With PBE, we obtain for FeCN2 in P63/mmc a D_calc of 3.92 g/cm3, a signed distance to the hull of all other phases (positive above) of 286 meV/atom, an atomization energy per atom of 5.61 eV atom⁻¹ and an electronic DOS g(EF) of 0.45 per eV per atom.
Calculations on CdSiTe3 in C2/m with vdW-DF3-opt2 yield a D_calc of 5.25 g/cm3 and a signed distance to the hull of all other phases (positive above) of 51 meV/atom.
Calculations on T′-Pr2CuO4 in I4/mmm with PBE yield a D_calc of 6.77 g/cm3, a signed distance to the hull of all other phases (positive above) of 0 meV/atom and an electronic DOS g(EF) of 0.11 per eV per atom.
Calculations on TlAgHfTe3 in P21/m with PBEsol yield a D_calc of 8.45 g/cm3.
Calculations on PrPtSi in P63/mmc with PBE yield a D_calc of 9.15 g/cm3, a signed distance to the hull of all other phases (positive above) of 29 meV/atom and an electronic DOS g(EF) of 0.79 per eV per atom.
With r2SCAN+rVV10, we obtain for BrF3 in Cmc21 a D_calc of 3.81 g/cm3, a signed distance to the hull of all other phases (positive above) of -27 meV/atom and an atomization energy per atom of 1.99 eV atom⁻¹.
Calculations on Li4CoFeO6 in Cm with r2SCAN yield a D_calc of 3.11 g/cm3, a signed distance to the hull of all other phases (positive above) of 138 meV/atom and an atomization energy per atom of 4.44 eV atom⁻¹.
Calculations on KAu2Zn3 in P6/mmm with LDA yield a D_calc of 9.22 g/cm3 and an electronic DOS g(EF) of 0.25 per eV per atom.
With r2SCAN, we obtain for LaSeF in P63/mmc a D_calc of 6.18 g/cm3, a signed distance to the hull of all other phases (positive above) of -19 meV/atom and an atomization energy per atom of 5.79 eV atom⁻¹.
With r2SCAN, we obtain for Li2MnOSe in P4/mbm a D_calc of 4.20 g/cm3, a signed distance to the hull of all other phases (positive above) of -4 meV/atom and an atomization energy per atom of 3.97 eV atom⁻¹.
With r2SCAN+rVV10, we obtain for Li2SrCaH6 in P4/mmm a D_calc of 2.42 g/cm3 and a signed distance to the hull of all other phases (positive above) of 22 meV/atom.
With PBE, we obtain for GdWB3 in P21/m a D_calc of 10.64 g/cm3, a signed distance to the hull of all other phases (positive above) of -27 meV/atom, an atomization energy per atom of 6.71 eV atom⁻¹ and an electronic DOS g(EF) of 0.28 per eV per atom.